crystal; symmetry; system; functional; transition level above valence band (+1/0) [eV]; transition level below conduction band (+1/0) [eV]
BaY2Te4; Pnma; fluorine-on-tellurium substitution, 4c (0.37, 0.25, 0.53); HSE06; 1.38; 0.03